Simulation summary

With PBEsol, we obtain for Y2Ge [P-62m] a unit-cell volume (9 atoms) of 222.1 Å³.

Calculations on PdAg8Au3 [P2/m] with r2SCAN yield a volume of the conventional unit cell (12 atoms) of 205.0 Å³.

Calculations on Sn2ZrS3Te3 [P3m1] with r²SCAN+rVV10 yield a volume of the unit cell (Z = 1) of 247.5 Å³.

With LDA, we obtain for Ga5NAs4 [R3m] a unit-cell volume (hexagonal axes, Z = 3) of 606.7 Å³.

With LDA, we obtain for Ba2CdB2O6 [C2/m] a unit-cell volume (22 atoms) of 284.1 Å³ and a volume per atom of 12.91 Å³.

Calculations on TiSb2O6(OH)2 [C2/m] with r²SCAN+rVV10 yield a cell volume (26 atoms) of 264.7 Å³.

With PBEsol, we obtain for YRu4Sn6 [I-42m] a unit-cell volume (22 atoms) of 454.4 Å³ and a volume per atom of 20.66 Å³.

Calculations on GaAl4AsSb4 [Imm2] with r2SCAN yield a volume of the unit cell of 561.3 Å³ and a number of atoms in the cell of 20.

Calculations on CaMnF4 [I4/mcm] with PBE yield a cell volume of 322.2 Å³ and a number of atoms in the cell of 24.

With r2SCAN, we obtain for VFe3Pt4 [Pmma] a volume of the unit cell (Z = 2) of 224.0 Å³ and a volume per atom of 14.00 Å³.

With r2SCAN, we obtain for Sc6Pt2In [Immm] a cell volume of 785.9 Å³ and a number of atoms in the cell of 36.

With PBE, we obtain for CdCuSSe [Pmm2] a volume of the conventional unit cell of 93.17 Å³, a number of formula units Z of 1 and a volume per atom of 23.29 Å³.

Calculations on In3N [Imm2] with LDA yield a unit cell volume of 160.7 Å³, a number of atoms in the cell of 8 and a volume per atom of 20.09 Å³.

Calculations on CsRbTe [F-43m] with r2SCAN yield a conventional cell volume (Z = 4) of 676.2 Å³.

With PET-MAD-S 1.6 (machine-learned potential), we obtain for SnGeS2 [P4/mmm] a volume of the conventional unit cell (4 atoms) of 89.80 Å³.

With r2SCAN, we obtain for delta-LiAlO2 a cell volume V (Z = 4) of 124.2 Å³ and a volume per atom of 7.760 Å³.